First-principles data

Sr3FeSbO7 (I4mm) by DFT (r2SCAN) => critical temperature for antiferromagnetic order 341 K, magnetic transition temperature (MFA) 769 K, T_CW -705 K, magnon bandwidth W 86 meV, maximum spin wave speed c_max 37 km s⁻¹, velocity of the slowest spin waves 0.26 km s⁻¹
MgF2(110)/LiNbO2(0001) junction, fit 2 by r2SCAN+rVV10 with HSE06 band edges => valence band step from LiNbO2 to MgF2 -8.48 eV, conduction band step from LiNbO2 to MgF2 -1.21 eV
RbAgRuBr6 (C2, No. 5) by r2SCAN+rVV10 => calculated band gap E_g 0.29 eV
TaSn2 (Fddd) by DFT (PBEsol) => E_f -0.09 eV per atom